amorphous Fe70B24W6 | r2SCAN meta-GGA (remark: a learned potential made the glass) | mass density ρm 8.31 g/cc
C2H2F3NO (P212121) | r2SCAN+rVV10 | energy above the convex hull 146 meV atom⁻¹ | cohesive energy Ec 4.51 eV per atom | crystallographic density Dx 2.06 g/cc
NbRh2Al (P4/mmm), cell parameters taken from MoRh2Al | HSE06 hybrid DFT | calculated energy gap 0.00 eV
K2LiVSe4 (Fddd) | r2SCAN+rVV10 | unsigned quadrupole coupling constant (QCC) of Li 0.050 MHz | highest Li NQR frequency 0.026 MHz | zz component of the V electric-field-gradient tensor in its principal axis system -0.76 ×10²¹ V/m² | EFG asymmetry (V) 0.56 | unsigned quadrupole coupling constant (QCC) of V 0.958 MHz | highest V NQR frequency 0.199 MHz
LaMg3Si2 (C2/m) | r2SCAN meta-GGA | V/N 21.9 A^3/atom
Bi(NO3)3 (P2_1/c) | r2SCAN shifted to the HSE06 gap+SOC | photon energy at which the direct absorption coefficient reaches 1 μm⁻¹ 4.79 eV | calculated absorption threshold measured from the band-gap energy 0.02 eV | photon energy at which the direct absorption coefficient reaches 10 μm⁻¹ 4.90 eV | α_direct at λ = 589 nm 0.00 per μm | ideal solar cell efficiency for a 0.5 μm thick absorber with direct absorption only 0.0 %
Na4MnNp3N8 (P-1) | r2SCAN meta-GGA | Np–N nearest-neighbor distance 1.97 Å | Mn–N nearest-neighbor distance 2.03 Å | Na–N nearest-neighbor distance 2.45 Å
Y2V2O7 (Fd-3m) | G0W0@HSE06 | smallest direct QP gap between same-spin bands from one-shot GW on HSE06 2.35 eV | exchange splitting of the conduction band minimum from G0W0 on top of HSE06 0.75 eV | G0W0 quasiparticle band gap with an HSE06 starting point 2.18 eV | splitting between majority- and minority-spin valence band edges in HSE06-based G0W0 1.27 eV